When UVSe3 (Pnma) (at 300 K) is calculated with r²SCAN, the cubic forces at classical thermal displacements percent of harmonic is 18, the four phonon percent of heat carrying phonons scattering is 16 and the tunnelling percent of conductivity is 9.

When Cs₂CuF₄ (No. 64) (at 300 kelvin) is calculated with r²SCAN, the cubic forces at classical thermal displacements percent of harmonic is 26, the four phonon percent of heat carrying phonons scattering is 17 and the tunnelling percent of conductivity is 11.

We ran r²SCAN on Ge₃O₄ (No. 135) (at 600 kelvin) and found that its cubic forces at classical thermal displacements percent of harmonic is 20, its four phonon percent of heat carrying phonons scattering is 9 and its tunnelling percent of conductivity is 13.

We ran r²SCAN on HfTi2Pt4Sb4 (I-42m) (at 600 K) and found that its cubic forces at classical thermal displacements percent of harmonic is 21, its four phonon percent of heat carrying phonons scattering is 6 and its tunnelling percent of conductivity is 3.

When TmCrTeO₆ (No. 163) (at 300 kelvin) is calculated with r2SCAN+U, the cubic forces at classical thermal displacements percent of harmonic is 13, the four phonon percent of heat carrying phonons scattering is 4 and the tunnelling percent of conductivity is 2.

When Rb₂CaCd₂O₄ (No. 12) (at 300 kelvin) is calculated with r²SCAN, the cubic forces at classical thermal displacements percent of harmonic is 24, the four phonon percent of heat carrying phonons scattering is 8 and the tunnelling percent of conductivity is 7.

When V₃B₄ (No. 71) (at 300 kelvin) is calculated with r²SCAN, the cubic forces at classical thermal displacements percent of harmonic is 11, the four phonon percent of heat carrying phonons scattering is 1 and the tunnelling percent of conductivity is 0.00.

When Ge2SiAs3 (C2/m) (at 600 K) is calculated with r2SCAN+rVV10, the cubic forces at classical thermal displacements percent of harmonic is 21, the four phonon percent of heat carrying phonons scattering is 12 and the tunnelling percent of conductivity is 1.

When Y₇ScO₁₂ (No. 15) (at 600 kelvin) is calculated with r²SCAN, the cubic forces at classical thermal displacements percent of harmonic is 20, the four phonon percent of heat carrying phonons scattering is 4 and the tunnelling percent of conductivity is 18.

We ran r²SCAN on SrAl₂O₄ (No. 4) (at 300 kelvin) and found that its cubic forces at classical thermal displacements percent of harmonic is 15, its four phonon percent of heat carrying phonons scattering is 10 and its tunnelling percent of conductivity is 21.

We ran r2SCAN+U on Na₄FePtO₆ (No. 5) (at 300 kelvin) and found that its cubic forces at classical thermal displacements percent of harmonic is 18, its four phonon percent of heat carrying phonons scattering is 7 and its tunnelling percent of conductivity is 6.

We ran r2SCAN+U+rVV10 on Co(SO₄)₂ (No. 12) (at 300 kelvin) and found that its cubic forces at classical thermal displacements percent of harmonic is 14.

We ran r²SCAN on ThTi₂O₆ (No. 15) (at 300 kelvin) and found that its cubic forces at classical thermal displacements percent of harmonic is 14, its four phonon percent of heat carrying phonons scattering is 6 and its tunnelling percent of conductivity is 14.

When La₂Ti₄O₁₁ (No. 15) (at 600 kelvin) is calculated with r²SCAN, the cubic forces at classical thermal displacements percent of harmonic is 20, the four phonon percent of heat carrying phonons scattering is 16 and the tunnelling percent of conductivity is 52.

We ran r²SCAN on orthorhombic Eu₂TiO₅ (at 300 kelvin) and found that its cubic forces at classical thermal displacements percent of harmonic is 15, its four phonon percent of heat carrying phonons scattering is 4 and its tunnelling percent of conductivity is 8.

We ran r2SCAN+rVV10 on SrMg₂BiSb (No. 156) (at 600 kelvin) and found that its cubic forces at classical thermal displacements percent of harmonic is 29, its four phonon percent of heat carrying phonons scattering is 16 and its tunnelling percent of conductivity is 3.

We ran r²SCAN on Ba₄Mg(CN₂)₄F₂ (No. 14) (at 300 kelvin) and found that its cubic forces at classical thermal displacements percent of harmonic is 17.

When Ca6ZrO8 (Fm-3m) (at 300 K) is calculated with r²SCAN, the cubic forces at classical thermal displacements percent of harmonic is 15, the four phonon percent of heat carrying phonons scattering is 4 and the tunnelling percent of conductivity is 6.

We ran r²SCAN on Hf2Si (I4/mcm) (at 300 K) and found that its cubic forces at classical thermal displacements percent of harmonic is 11, its four phonon percent of heat carrying phonons scattering is 18 and its tunnelling percent of conductivity is 0.00.

When MgNiF₆ (No. 148) (at 600 kelvin) is calculated with r2SCAN+U, the cubic forces at classical thermal displacements percent of harmonic is 23, the four phonon percent of heat carrying phonons scattering is 19 and the tunnelling percent of conductivity is 11.

When LuAlO3 (Pnma) (at 300 K) is calculated with r²SCAN, the cubic forces at classical thermal displacements percent of harmonic is 12, the four phonon percent of heat carrying phonons scattering is 5 and the tunnelling percent of conductivity is 5.

When RbDyO2 (R-3m) (at 600 K) is calculated with r²SCAN, the cubic forces at classical thermal displacements percent of harmonic is 26, the four phonon percent of heat carrying phonons scattering is 21 and the tunnelling percent of conductivity is 7.

When LiNdTiO₄ (No. 129) (at 600 kelvin) is calculated with r²SCAN, the cubic forces at classical thermal displacements percent of harmonic is 20, the four phonon percent of heat carrying phonons scattering is 20 and the tunnelling percent of conductivity is 30.

We ran r²SCAN on AuOCl (No. 148) (at 300 kelvin) and found that its cubic forces at classical thermal displacements percent of harmonic is 15, its four phonon percent of heat carrying phonons scattering is 9 and its tunnelling percent of conductivity is 5.

We ran r²SCAN on ilmenite-type CaSnO₃ (at 600 kelvin) and found that its cubic forces at classical thermal displacements percent of harmonic is 21, its four phonon percent of heat carrying phonons scattering is 6 and its tunnelling percent of conductivity is 8.

When AlSiP₃ (No. 62) (at 300 kelvin) is calculated with r²SCAN, the cubic forces at classical thermal displacements percent of harmonic is 15, the four phonon percent of heat carrying phonons scattering is 7 and the tunnelling percent of conductivity is 3.

When Ba₅SeS₄ (No. 71) (at 600 kelvin) is calculated with r2SCAN+rVV10, the cubic forces at classical thermal displacements percent of harmonic is 27, the four phonon percent of heat carrying phonons scattering is 13 and the tunnelling percent of conductivity is 10.

When PbYCuS₃ (No. 62) (at 300 kelvin) is calculated with r²SCAN, the cubic forces at classical thermal displacements percent of harmonic is 22, the four phonon percent of heat carrying phonons scattering is 25 and the tunnelling percent of conductivity is 30.

When InSnSe (P-3m1) (at 600 K) is calculated with r2SCAN+rVV10, the cubic forces at classical thermal displacements percent of harmonic is 28, the four phonon percent of heat carrying phonons scattering is 27 and the tunnelling percent of conductivity is 4.

We ran r2SCAN+U on perovskite RbUO₃ (at 600 kelvin) and found that its cubic forces at classical thermal displacements percent of harmonic is 22, its four phonon percent of heat carrying phonons scattering is 16 and its tunnelling percent of conductivity is 8.

We ran r²SCAN on Na2Se2O7 (P-1) (at 300 K) and found that its cubic forces at classical thermal displacements percent of harmonic is 17.

We ran r²SCAN on Li4Ta3NbO12 (R3) (at 300 K) and found that its cubic forces at classical thermal displacements percent of harmonic is 15, its four phonon percent of heat carrying phonons scattering is 6 and its tunnelling percent of conductivity is 13.